{"compound": "Ti2CdN", "space_group": "P6_3/mmc", "system": "spin-orbit: if heavy", "method": "r²SCAN", "r2SCAN square-wire resistivity ρ (w = 8 nm, T = 300 K, any SOC correction included) [μΩ cm]": 33.2}
{"compound": "rocksalt YAs", "space_group": "Fm-3m", "method": "r²SCAN", "r2SCAN square-wire resistivity ρ (w = 8 nm, T = 300 K, any SOC correction included) [μΩ cm]": 132.6, "Drude relaxation time at room temperature (r2SCAN, with any spin-orbit correction) [fs]": 46.3, "Ziman resistivity ρ_e-ph at T = 77 K (r²SCAN plus SOC correction, if any) [μΩ cm]": 4.54, "plasma frequency (r2SCAN, with any SOC correction) [eV]": 1.72, "r2SCAN phonon-limited temperature coefficient of resistivity α at room temperature with any correction for spin-orbit coupling [% per K]": 0.371, "r2SCAN electrical resistivity anisotropy ratio (max/min, including any SOC correction)": 1.00}
{"compound": "ScNi4As2", "space_group": "P42/mnm", "method": "r²SCAN", "r2SCAN square-wire resistivity ρ (w = 8 nm, T = 300 K, any SOC correction included) [μΩ cm]": 29.2, "τ_Drude(300 K) [fs]": 15.85, "Ziman resistivity ρ_e-ph at T = 77 K (r²SCAN plus SOC correction, if any) [μΩ cm]": 5.29, "r2SCAN plasma frequency [eV]": 2.94, "r2SCAN phonon-limited temperature coefficient of resistivity α at room temperature with any correction for spin-orbit coupling [% per K]": 0.365, "r2SCAN electrical resistivity anisotropy ratio (max/min, including any SOC correction)": 2.51}
{"compound": "Co4Be17Al3", "space_group": "I-42m", "system": "spin-orbit: if heavy", "method": "r²SCAN", "r2SCAN square-wire resistivity ρ (w = 8 nm, T = 300 K, any SOC correction included) [μΩ cm]": 49.7}
{"compound": "Mg16CdAl12", "space_group": "I-43m", "method": "r²SCAN", "r2SCAN square-wire resistivity ρ (w = 8 nm, T = 300 K, any SOC correction included) [μΩ cm]": 38.8, "Drude relaxation time at room temperature (r2SCAN, with any spin-orbit correction) [fs]": 14.3, "Ziman resistivity ρ_e-ph at T = 77 K (r²SCAN plus SOC correction, if any) [μΩ cm]": 2.08, "plasma frequency (r2SCAN, with any SOC correction) [eV]": 4.63, "r2SCAN phonon-limited temperature coefficient of resistivity α at room temperature with any correction for spin-orbit coupling [% per K]": 0.379, "r2SCAN electrical resistivity anisotropy ratio (max/min, including any SOC correction)": 1.00}
{"compound": "AlB2", "space_group": "P6/mmm", "system": "spin-orbit: if heavy", "method": "r²SCAN", "r2SCAN square-wire resistivity ρ (w = 8 nm, T = 300 K, any SOC correction included) [μΩ cm]": 12.5}
{"compound": "LiY2Mg2AlB12", "space_group": "Pmm2", "system": "spin-orbit: if heavy", "method": "r²SCAN", "r2SCAN square-wire resistivity ρ (w = 8 nm, T = 300 K, any SOC correction included) [μΩ cm]": 16.0}
{"compound": "Sc2ZnGe2", "space_group": "P4/mbm", "method": "r²SCAN", "r2SCAN square-wire resistivity ρ (w = 8 nm, T = 300 K, any SOC correction included) [μΩ cm]": 61.5, "Drude relaxation time at room temperature (r2SCAN, with any spin-orbit correction) [fs]": 13.2, "ρ_ph(77 K) from Ziman's resistivity formula [μΩ cm]": 5.80, "plasma frequency (r2SCAN, with any SOC correction) [eV]": 3.10, "r2SCAN phonon-limited temperature coefficient of resistivity α at room temperature with any correction for spin-orbit coupling [% per K]": 0.367, "r2SCAN electrical resistivity anisotropy ratio (max/min, including any SOC correction)": 1.13}
{"compound": "LaRuSi", "space_group": "P4/nmm", "method": "r²SCAN", "r2SCAN square-wire resistivity ρ (w = 8 nm, T = 300 K, any SOC correction included) [μΩ cm]": 54.4, "Drude relaxation time at room temperature (r2SCAN, with any spin-orbit correction) [fs]": 7.4, "Ziman resistivity ρ_e-ph at T = 77 K (r²SCAN plus SOC correction, if any) [μΩ cm]": 9.76, "plasma frequency (r2SCAN, with any SOC correction) [eV]": 3.53, "temperature coefficient of the phonon-limited resistivity at room temperature [% per K]": 0.358, "r2SCAN electrical resistivity anisotropy ratio (max/min, including any SOC correction)": 1.34}
{"compound": "BaPdCu", "space_group": "P-6m2", "system": "spin-orbit: if heavy", "method": "r²SCAN", "r2SCAN square-wire resistivity ρ (w = 8 nm, T = 300 K, any SOC correction included) [μΩ cm]": 20.9}